According to LAK, TiTaO4 (titanium tantalum oxide) in Cmmm has a net moment per formula unit of 0.85 μB.
At the DFT (r2SCAN) level, MnGa2Si3 (manganese gallium silicide) in Cm (remark: the magnetic order is undecided) shows a net moment of 0.82 μB/formula unit.
According to WC, Mn2FeHf3Sb6 (manganese iron hafnium antimonide) in P-31m (remark: another spin order may be lower) has a total magnetic moment of 10.32 μB per formula unit.
According to DFT (r2SCAN), K2OSeCl4 in P4mm has a total magnetic moment of 0.00 μB per formula unit.
At the DFT (PBEsol) level, NbAlB4 (niobium aluminum boride) in P6/mmm shows a total spin moment per formula unit of 0.00 μB.
According to RPBE, LaCrO2S in P4/mmm (remark: not the ground state) has a net magnetic moment of 2.98 μB/formula unit.
At the r²SCAN+rVV10 level, Nb3WS8 in R3m (remark: the magnetic order is undecided) shows a total magnetic moment per formula unit of 2.47 μB.
At the DFT (r2SCAN) level, Na2Ta5C6 (sodium tantalum carbide) in R-3m shows a net magnetic moment of 0.00 μB/formula unit.
At the DFT (r2SCAN) level, WReB (tungsten rhenium boride) in Ima2 shows a magnetic moment of 0.00 μB per formula unit.
At the DFT (r2SCAN) level, Sc2NbB5 (scandium niobium boride) in Pmma shows a net moment of 0.00 μB/formula unit.
According to r²SCAN+rVV10, YIn2N3 (yttrium indium nitride) in P-3m1 has a magnetic moment of 0.00 μB per formula unit.
At the DFT (PBEsol) level, intermetallic TiMnRhCo in F-43m shows a magnetic moment per formula unit of 4.83 μB.
According to hybrid DFT (HSE06), intermetallic Co2Ag2CuRu in C2/m (remark: another spin order may be lower) has a total spin moment per formula unit of 5.93 μB.
According to r²SCAN+rVV10, HgNa2GeSe4 in I-4 has a net moment of 0.00 μB/formula unit.
At the DFT (r2SCAN) level, MgSi3 (magnesium silicide) in Pbcm shows a total magnetic moment of 0.00 μB per formula unit.
At the DFT (r2SCAN) level, Rb2CuNi3F12 (rubidium copper nickel fluoride) in R-3m shows a net moment per formula unit of 3.01 μB.